Simulation summary

1. NiCsCl3 [P6_3/mmc]: r2SCAN unit cell volume (10 atoms) 268.8 Å³
2. GaIn5N6 [Cm]: PET-MAD-S 1.6 (machine-learned potential) unit cell volume 355.6 Å³, number of atoms in the cell 24, volume per atom 14.82 Å³
3. pyrite-type SiAs2 [Pa-3]: r2SCAN0 unit cell volume 216.0 Å³, number of formula units Z 4
4. Al3P2As [P3m1]: PET-OMAD-S (machine-learned potential) unit cell volume 127.5 Å³, number of atoms in the cell 6
5. antimonselite (Sb2Se3): r2SCAN+D3(BJ) unit-cell volume (20 atoms) 551.7 Å³
6. Mn2AlAs3 [P-6m2]: MACE-MPA-0 (machine-learned potential) unit cell volume (Z = 1) 103.7 Å³
7. AuPtW [P4/nmm]: EAM (force field) (remark: doubtful: it relaxed to a cell whose proportions differ from the given one's by over 8%) unit-cell volume (6 atoms) 98.96 Å³
8. PtTa5 [Cmmm]: PBEsol volume of the conventional unit cell (Z = 2) 204.7 Å³
9. Pb2SnTiO6 [Amm2]: SevenNet-l3i5 (machine-learned potential) volume of the conventional unit cell (Z = 2) 276.1 Å³
10. MoWGeSi3 [Amm2]: PBE cell volume 168.7 Å³, number of formula units Z 2
11. AlBaSi [P-6m2]: PET-OMAD-S (machine-learned potential) conventional cell volume (Z = 1) 80.62 Å³, volume per atom 26.87 Å³
12. AsTaO4 [Cmc21]: vdW-DF volume of the conventional unit cell (Z = 4) 337.8 Å³, volume per atom 14.07 Å³